First-principles data

Pd3CuAu12 in P4/mmm, No. 123; DFT (r2SCAN); reflectance (λ = 450 nm) 53 %; reflectance (λ = 550 nm) 54 %; reflectance (λ = 633 nm) 61 %; reflectance (λ = 650 nm) 63 %
AgAuZn3 in Cmcm, No. 63; DFT (r2SCAN); reflectance (λ = 450 nm) 73 %; reflectance (λ = 550 nm) 72 %; reflectance (λ = 633 nm) 73 %; reflectance (λ = 650 nm) 74 %
Y2IrPt3Al4 in P-4m2, No. 115; DFT (r2SCAN); reflectance (λ = 450 nm) 49 %; reflectance (λ = 550 nm) 54 %; reflectance (λ = 633 nm) 57 %; reflectance (λ = 650 nm) 57 %
AgGa2Al9 in P4/mmm, No. 123; DFT (r2SCAN); reflectance (λ = 450 nm) 91 %; reflectance (λ = 550 nm) 92 %; reflectance (λ = 633 nm) 92 %; reflectance (λ = 650 nm) 92 %
BaSr4In2 in R-3m, No. 166; DFT (r2SCAN); reflectance (λ = 450 nm) 37 %; reflectance (λ = 550 nm) 50 %; reflectance (λ = 633 nm) 51 %; reflectance (λ = 650 nm) 51 %
CoPd6Zn in P4/mmm, No. 123; DFT (r2SCAN); reflectance (λ = 450 nm) 62 %; reflectance (λ = 550 nm) 65 %; reflectance (λ = 633 nm) 69 %; reflectance (λ = 650 nm) 69 %
SrAu3Ga3 in Pmmn; DFT (r2SCAN); reflectance (λ = 450 nm) 56 %; reflectance (λ = 550 nm) 59 %; reflectance (λ = 633 nm) 68 %; reflectance (λ = 650 nm) 69 %
SrZn2Al in Cmcm, No. 63; DFT (r2SCAN); reflectance (λ = 450 nm) 59 %; reflectance (λ = 550 nm) 53 %; reflectance (λ = 633 nm) 53 %; reflectance (λ = 650 nm) 54 %
Y2ZnGa in P4/mmm, No. 123; DFT (r2SCAN); reflectance (λ = 450 nm) 55 %; reflectance (λ = 550 nm) 55 %; reflectance (λ = 633 nm) 58 %; reflectance (λ = 650 nm) 59 %
SrRh4Sb12 in Im-3, No. 204; DFT (r2SCAN); reflectance (λ = 450 nm) 58 %; reflectance (λ = 550 nm) 56 %; reflectance (λ = 633 nm) 53 %; reflectance (λ = 650 nm) 54 %
MgAu3Zn in P21/m; DFT (r2SCAN); reflectance (λ = 450 nm) 65 %; reflectance (λ = 550 nm) 79 %; reflectance (λ = 633 nm) 82 %; reflectance (λ = 650 nm) 83 %
ScPt2Si2 in P4/nmm, No. 129; DFT (r2SCAN); reflectance (λ = 450 nm) 47 %; reflectance (λ = 550 nm) 46 %; reflectance (λ = 633 nm) 48 %; reflectance (λ = 650 nm) 48 %
ZrTa6C3S6 in C2/m, No. 12; DFT (r2SCAN); reflectance (λ = 450 nm) 31 %; reflectance (λ = 550 nm) 36 %; reflectance (λ = 633 nm) 40 %; reflectance (λ = 650 nm) 42 %
TiTa2B2 in P4/mbm; DFT (r2SCAN); reflectance (λ = 450 nm) 49 %; reflectance (λ = 550 nm) 52 %; reflectance (λ = 633 nm) 51 %; reflectance (λ = 650 nm) 50 %
YSc2Zn2 in P4/mbm; DFT (r2SCAN); reflectance (λ = 450 nm) 41 %; reflectance (λ = 550 nm) 48 %; reflectance (λ = 633 nm) 58 %; reflectance (λ = 650 nm) 60 %
Y5AgGa4 in P4/mmm, No. 123; DFT (r2SCAN); reflectance (λ = 450 nm) 60 %; reflectance (λ = 550 nm) 60 %; reflectance (λ = 633 nm) 60 %; reflectance (λ = 650 nm) 60 %
SrNiIn3 in I4mm, No. 107; DFT (r2SCAN); reflectance (λ = 450 nm) 58 %; reflectance (λ = 550 nm) 48 %; reflectance (λ = 633 nm) 57 %; reflectance (λ = 650 nm) 60 %
NbZnAl2 in P4/mmm, No. 123; DFT (r2SCAN); reflectance (λ = 450 nm) 44 %; reflectance (λ = 550 nm) 41 %; reflectance (λ = 633 nm) 49 %; reflectance (λ = 650 nm) 50 %
ZnSc6Se3S2 in C2/m, No. 12; DFT (r2SCAN); reflectance (λ = 450 nm) 32 %; reflectance (λ = 550 nm) 41 %; reflectance (λ = 633 nm) 48 %; reflectance (λ = 650 nm) 49 %
La8MgGa2 in Immm, No. 71; DFT (r2SCAN); reflectance (λ = 450 nm) 65 %; reflectance (λ = 550 nm) 67 %; reflectance (λ = 633 nm) 67 %; reflectance (λ = 650 nm) 67 %
Ca3Pt4Si2 in C2/m, No. 12; DFT (r2SCAN); reflectance (λ = 450 nm) 45 %; reflectance (λ = 550 nm) 54 %; reflectance (λ = 633 nm) 58 %; reflectance (λ = 650 nm) 59 %
Zr2TaIr3 in Immm, No. 71; DFT (r2SCAN); reflectance (λ = 450 nm) 51 %; reflectance (λ = 550 nm) 49 %; reflectance (λ = 633 nm) 51 %; reflectance (λ = 650 nm) 51 %
MgPd2Ga5 in Immm, No. 71; DFT (r2SCAN); reflectance (λ = 450 nm) 65 %; reflectance (λ = 550 nm) 66 %; reflectance (λ = 633 nm) 71 %; reflectance (λ = 650 nm) 71 %
VWIr3 in P-1, No. 2; DFT (r2SCAN); reflectance (λ = 450 nm) 62 %; reflectance (λ = 550 nm) 63 %; reflectance (λ = 633 nm) 63 %; reflectance (λ = 650 nm) 63 %